{"compound": "ordered Bi2S1.5Te1.5", "space_group": "Immm, no. 71", "method": "GGA-PBE", "unit cell volume [Å³]": 597.4, "number of atoms in the cell": 20, "volume per atom [Å³]": 29.87}
{"compound": "Ba2Fe3IrAs4", "space_group": "P4/nmm, no. 129", "method": "r²SCAN", "unit cell volume [Å³]": 430.6, "number of formula units Z": 2, "volume per atom [Å³]": 21.53}
{"compound": "Sc7HfO4N4", "space_group": "P4/mmm", "method": "GGA-PBEsol", "unit cell volume (Z = 1) [Å³]": 175.0}
{"compound": "antiferrodistortive europium titanate", "method": "r²SCAN", "unit cell volume [Å³]": 235.8, "number of formula units Z": 4}
{"compound": "Fe5Co3", "space_group": "I4/mmm, no. 139", "method": "r²SCAN", "unit cell volume [Å³]": 182.2, "number of formula units Z": 2, "volume per atom [Å³]": 11.39}
{"compound": "LiCoBO3", "space_group": "Cc, no. 9", "method": "r²SCAN", "unit cell volume [Å³]": 246.2, "number of atoms in the cell": 24}
{"compound": "Ti2W5Tc", "space_group": "P4/mmm, no. 123", "method": "r²SCAN", "unit cell volume [Å³]": 124.9, "number of formula units Z": 1}
{"compound": "Ga3Al5N7P", "space_group": "P3m1", "method": "GGA-PBEsol", "unit cell volume [Å³]": 188.2, "number of atoms in the cell": 16}
{"compound": "SnSSe", "space_group": "C2/m, no. 12", "method": "LDA", "unit cell volume (Z = 4) [Å³]": 280.1}
{"compound": "Pt2CuAg", "space_group": "R-3m, no. 166", "method": "r²SCAN", "unit cell volume (hexagonal axes, 12 atoms) [Å³]": 178.0}
{"compound": "LaSc2Si4", "space_group": "Immm", "method": "r²SCAN", "unit cell volume (14 atoms) [Å³]": 275.0}
{"compound": "Ga2InN3", "space_group": "P-3m1, no. 164", "method": "PET-OMat-S+D3(BJ) (machine-learned potential)", "unit cell volume (6 atoms) [Å³]": 63.58}